Within r2SCAN meta-GGA, VNiP [Pnma, #62] is found to have an rms atomic displacement of vanadium per Cartesian direction at 298 K of 0.065 Å, an rms atomic displacement of nickel per Cartesian direction at 298 K of 0.065 Å and an rms atomic displacement of phosphorus per Cartesian direction at 298 K of 0.060 Å.

Within r2SCAN+rVV10 shifted to the HSE06 gap, C4H4N8 [P21/c] is found to have a refractive index in the long-wavelength limit of 1.89, an electronic part of the relative permittivity (ε_el) of 3.59, an index of refraction n for 589 nm light of 1.99, a zero-frequency electronic birefringence Δn(0) of 0.774, an optical anisotropy Δn (589 nm) of 0.944 and a direct-transition absorption onset at α = 1 × 10⁴ cm⁻¹ of 3.46 eV.